Calculated properties

Ca4Zn2In (No. 166) was studied in r2SCAN meta-GGA, where its L* (CIELAB colour) equals 81, its CIELAB red-green coordinate a* equals 0.00, its colour coordinate b* equals 7 and its C* value in CIELAB color space equals 7.
BaPd4In2Sn (No. 166) was studied in r2SCAN meta-GGA, where its L* (CIELAB colour) equals 77, its CIELAB red-green coordinate a* equals 4, its colour coordinate b* equals 9 and its C* value in CIELAB color space equals 10.
Sc3NiIr2 (No. 123) was studied in r2SCAN meta-GGA, where its L* (CIELAB colour) equals 73, its CIELAB red-green coordinate a* equals 7, its colour coordinate b* equals 14 and its C* value in CIELAB color space equals 16.
Mg2Cu2Si (No. 15) was studied in r2SCAN meta-GGA, where its L* (CIELAB colour) equals 83, its CIELAB red-green coordinate a* equals 1, its colour coordinate b* equals -2 and its C* value in CIELAB color space equals 2.
Within r2SCAN+rVV10, Y8Ge3CTe4 (No. 166) is found to have a L* (CIELAB colour) of 65, a CIELAB red-green coordinate a* of 4, a colour coordinate b* of 1 and a C* value in CIELAB color space of 4.
BaSrNi4Ge2 (No. 187) was studied in r2SCAN meta-GGA, where its L* (CIELAB colour) equals 73, its CIELAB red-green coordinate a* equals -1, its colour coordinate b* equals -2 and its C* value in CIELAB color space equals 2.
Within r2SCAN meta-GGA, Sc5RhPd2 (No. 55) is found to have a L* (CIELAB colour) of 74, a CIELAB red-green coordinate a* of 5, a colour coordinate b* of 8 and a C* value in CIELAB color space of 9.
Zr4PtCu (No. 123) was studied in r2SCAN meta-GGA, where its L* (CIELAB colour) equals 82, its CIELAB red-green coordinate a* equals 0.00, its colour coordinate b* equals 2 and its C* value in CIELAB color space equals 2.
Within r2SCAN meta-GGA, Nb6MoRh (No. 200) is found to have a L* (CIELAB colour) of 85, a CIELAB red-green coordinate a* of 0.00, a colour coordinate b* of 3 and a C* value in CIELAB color space of 3.
Within r2SCAN meta-GGA, YRhZn11 (No. 12) is found to have a L* (CIELAB colour) of 81, a CIELAB red-green coordinate a* of 3, a colour coordinate b* of 3 and a C* value in CIELAB color space of 5.
Sc2NiAl (No. 25) was studied in r2SCAN meta-GGA, where its L* (CIELAB colour) equals 74, its CIELAB red-green coordinate a* equals -1, its colour coordinate b* equals -4 and its C* value in CIELAB color space equals 4.
Within r2SCAN meta-GGA, Ca2Rh5ZnP2 (No. 127) is found to have a L* (CIELAB colour) of 78, a CIELAB red-green coordinate a* of -1, a colour coordinate b* of 7 and a C* value in CIELAB color space of 7.